Simulation summary

1. Ti$_{2}$NiGe$_{2}$ (space group I$\bar{4}$2d): r2SCAN volume 16.2 Å³/atom
2. LaAlGe (space group I4$_{1}$md), dilute Hf impurity: r2SCAN (remark: it replaces La) heat of solution at saturation 1.78 eV, change of volume -17.0 Å³ per solute atom